RbReCl6 in C2/c
functional: r2SCAN+rVV10
volume: 25.4 Å³ per atom

YIn2CrS6 in R3
functional: DFT-r2SCAN
volume: 21.7 Å³ per atom